Computed values

## orthorhombic MoP2O8 (P2_12_12)
r²SCAN+rVV10 results
exfoliation energy: 19.8 meV/Å²
exfoliation energy: 32 meV/atom
layer ionisation energy: 9.04 eV
layer electron affinity: 5.04 eV

## 1T-chromium ditelluride
r²SCAN+rVV10 results
exfoliation energy: 27.5 meV/Å²

## monoclinic NbWTe4 (Cm)
r²SCAN+rVV10 results
exfoliation energy: 23.9 meV/Å²
exfoliation energy: 92 meV/atom
exfoliation energy without relaxing the layer: 29.3 meV/Å²
layer states at Fermi level: 0.26 per eV per atom
layer work function: 4.99 eV

## tetragonal NiCoTe2 (P-4m2)
r²SCAN+rVV10 results
exfoliation energy: 32.7 meV/Å²
exfoliation energy: 117 meV/atom
layer states at Fermi level: 0.51 per eV per atom
layer work function: 4.55 eV
layer thickness between outermost nuclei: 3.39 Å

## trigonal In2VTe4 (P-3m1)
r²SCAN+rVV10 results
exfoliation energy: 15.5 meV/Å²
exfoliation energy: 36 meV/atom
layer ionisation energy: 4.50 eV

## rhombohedral MoTeSe (R3m)
r²SCAN+rVV10 results
exfoliation energy: 24.4 meV/Å²
exfoliation energy: 83 meV/atom
layer step in vacuum level: 0.79 eV
layer thickness between outermost nuclei: 3.45 Å
layer strain when freed: 0.0 %

## monoclinic stannous phosphite (Cc)
r²SCAN+rVV10 results
exfoliation energy: 21.5 meV/Å²
exfoliation energy: 50 meV/atom
layer ionisation energy: 6.39 eV

## rhombohedral PaHCl (R-3m)
r²SCAN+rVV10 results
exfoliation energy: 18.8 meV/Å²
exfoliation energy: 32 meV/atom
exfoliation energy from a better stacking: 19.1 meV/Å²
layer states at Fermi level: 0.64 per eV per atom
layer work function: 4.77 eV

## LiBa2N (P42/nmc)
r²SCAN+rVV10 results
exfoliation energy: 55.2 meV/Å²
exfoliation energy: 223 meV/atom
exfoliation energy from a better stacking: 56.9 meV/Å²
layer states at Fermi level: 0.51 per eV per atom